Simulation summary

According to PBEsol, Ti2WZrSi4 [Pm] has an E_form of -0.67 eV/atom.
According to r2SCAN, SnAg3Mg [Cmcm] has a mean Bader basin volume V_Bader of Mg of 6.3 Å3, a mean Bader basin volume V_Bader of Ag of 20.8 Å3 and a mean Bader basin volume V_Bader of Sn of 25.9 Å3.
At the r2SCAN level, Ga16Fe3Sc4 [P4/mmm] shows a single-crystal elastic constant C11 of 154 GPa, a single-crystal elastic constant C12 of 71.6 GPa, a single-crystal elastic constant C13 of 55.7 GPa, a single-crystal elastic constant C33 of 174 GPa, a single-crystal elastic constant C44 of 45.9 GPa and a single-crystal elastic constant C66 of 75.0 GPa.
At the r2SCAN level, Zr8Co2Ni [C2/m] shows a single-crystal elastic constant C46 of 4.4 GPa.
At the r2SCAN level, Sr2NiPdGa4 [Amm2] shows an interband ε_2 at 0.5 eV of 64, an interband ε_2 at 0.75 eV of 55, an interband ε_2 at 1 eV of 36, an interband ε_2 at 1.25 eV of 24, an interband ε_2 at 1.5 eV of 19 and an interband ε_2 at 2 eV of 9.1.
At the r2SCAN+rVV10 level, the MgCu2(100)/LaBi(100) interface shows a separation work of 1.89 J m⁻², a shortest interatomic distance across the interface of 2.65 angstrom and a work function difference (MgCu2 minus LaBi) of 0.56 eV.
According to r2SCAN, ordered Mg0.125Zn0.875O [P3m1] (temperature: 300 K) has a cutoff frequency for 50% of the phonon heat transport of 65 cm⁻¹ and a cutoff frequency for 90% of the phonon heat transport of 131 cm⁻¹.
At the PBEsol level, Ti3NbC2N2 [R-3m] (at 3 GPa) shows a volume per atom of 9.8 Å^3/atom.
According to r2SCAN+rVV10, Bi5Zn2Sr5 [C2/m] has a minimum zinc–bismuth bond distance d_min of 2.71 angstrom, a Bi–Bi nearest-neighbor distance of 3.24 angstrom, a minimum strontium–zinc bond distance d_min of 3.30 angstrom and a minimum strontium–bismuth bond distance d_min of 3.39 angstrom.
According to r2SCAN, CuPd4Ni4 [I4/mmm] has a maximum magnetic moment on an individual atom of 0.90 μB, a volume magnetization μ_0M of 0.43 T, a magnitude of the spin polarization at the Fermi level of 77 % and a FM stabilisation energy against the most favourable competing order of 37 meV per magnetic atom.
According to PBEsol, AuCsF6 [R-3m] ((0001) plane strained biaxially by -0.5%) has a volume per atom of 18.6 Å^3/atom.
According to r2SCAN+U, CsWH2F8 [P-1] has a conduction-band effective mass at 15° from the a axis of 16 m0 and an effective electron mass at 17° to the b* axis of 38 m0.
At the PET-OMat-S (machine-learned potential) level, WCu3As2 [P-4m2] (constrained to the CrCu3As2 lattice) (remark: without LO-TO splitting) shows an ω_max(Γ) of 274 cm⁻¹.
At the r2SCAN level, TlVO2(SO4)·3H2O [P21] shows a vibrational Helmholtz free energy at 50 K of 157 meV atom⁻¹, a vibrational Helmholtz free energy at 100 K of 155 meV atom⁻¹, a vibrational Helmholtz free energy at 200 K of 146 meV atom⁻¹, a vibrational Helmholtz free energy at 298 K of 131 meV atom⁻¹, a vibrational Helmholtz free energy at 600 K of 58 meV atom⁻¹ and a vibrational Helmholtz free energy at 1000 K of -83 meV atom⁻¹.
According to r2SCAN with HSE06's shift, amorphous Si87Y13 oxide (remark: a learned potential made the glass) has a calculated Tauc gap of 6.770 eV and a RI at 633 nm of 1.544.
At the r2SCAN level, In4Ni2YSr [Amm2] shows a R(450 nm) of 50 %, a R(550 nm) of 51 %, a R(633 nm) of 54 % and a R(650 nm) of 54 %.
According to r2SCAN, GaPd5Y6 [Cmmm] has a zz component of the Ga electric-field-gradient tensor in its principal axis system of -1.55 ×10²¹ V/m², an EFG asymmetry parameter η at the Ga site of 0.32, a magnitude of e²qQ/h at the Ga site of 6.42 MHz and a highest NQR transition frequency for Ga of 3.26 MHz.
According to PET-MAD-S 1.6 (machine-learned potential), ordered HgS0.75Te0.25 [Amm2] (constrained to the Cd4S3Te lattice) has a lowest zone-center optical phonon frequency (negative if imaginary) of 10.39 cm⁻¹.
According to HSE06, SnSc6Se3S2 [C2/m] has a calculated band-gap energy (incl. SOC) of 0.00 eV.
At the TM level, Sr2Fe2OS2H2 [I4/mmm] shows a density of states within about 0.2 eV of the Fermi energy of 0.397 states/eV per atom, a spin polarization P close to the Fermi level of -17.86 % and a largest atomic spin magnetic moment of 3.336 μB.
At the r2SCAN level, Ga2CuZr [P4/mmm] shows a R(450 nm) of 52 %, a R(550 nm) of 49 %, a R(633 nm) of 45 % and a R(650 nm) of 45 %.
At the r2SCAN level, KCaCO3F [P-6m2] shows an energy spacing of the two uppermost valence bands of 1.33 eV.
At the HSE06 level, Bi substituting for As in Ge2As2Te5 [P-3m1] (1 in 8) shows a calculated largest eigenvalue gap in the neighborhood of the Fermi level of 0.534 eV and a calculated gap between the highest occupied and lowest unoccupied levels of 0.534 eV.
According to r2SCAN, In2La6O [Fm-3m] has a zz component of the La electric-field-gradient tensor in its principal axis system of -5.42 ×10²¹ V/m², a magnitude of e²qQ/h at the La site of 27.0 MHz and a highest NQR transition frequency for La of 5.79 MHz.
According to r2SCAN+SOC, CaMnF6 [R-3] has a calculated energy gap of 3.41 eV.
According to r2SCAN with HSE06 band edges, a substitutional oxygen impurity at the fluorine site in Zn3Ag2F8 [C2/m] (4i site at (0.1, 0, 0.67)) (remark: further charges may be stable) has an acceptor level (0/-1) above E_v of 2.02 eV and an acceptor level (0/-1) below E_c of 1.58 eV.
At the M05 level, K3HCl2 [P-3m1] (ε_[11-20] = +1.5%, uniaxial) shows a calculated minimum direct band gap of 6.161 eV.
At the r2SCAN+rVV10 shifted to the HSE06 gap level, Sr6AsN2I3 [C2/m] shows a calculated absorption onset energy minus bandgap of 0.14 eV, a photon energy at which the direct absorption coefficient reaches 10 μm⁻¹ of 3.13 eV, a direct absorption coefficient at 589 nm of 0.00 per μm and an ideal PCE at 0.5 μm absorber thickness (direct transitions only) of 9.3 %.
According to r2SCAN, RuMnLaP2 [I-4m2] has a logarithmic volume derivative of the magnetic moment of 0.99 and an inverse volume compressibility of 110 GPa.
According to r2SCAN, Al5Pt3Sc2 [Cmc21] has a Drude plasma energy ħΩ_p of 3.52 eV, an rms band velocity at the Fermi level of 4.44 ×10⁵ m/s, an electrical resistivity times electron MFP of 18.4 ×10⁻¹⁶ Ω m², a smallest principal plasma frequency of 1.75 eV, a highest plasma frequency ω_p in any direction of 5.09 eV and a figure of merit ρλ along the optimal transport axis of 8.95 ×10⁻¹⁶ Ω m².
According to r2SCAN+U, CoCr3P4O16 [Pm] has a zz component of the Co electric-field-gradient tensor in its principal axis system of 11.9 ×10²¹ V/m², an EFG asymmetry parameter η at the Co site of 0.12, a magnitude of e²qQ/h at the Co site of 121 MHz and a highest NQR transition frequency for Co of 25.8 MHz.
At the r2SCAN + spin-orbit coupling level, beta-ZnC2O4 shows a spin-orbit-induced spin splitting in the valence band of 0.00 meV, a valence-band spin-splitting strength α_v of 0.00 eV Å, a CB spin splitting of 0.00 meV and a CB spin-splitting coefficient α of 0.00 eV Å.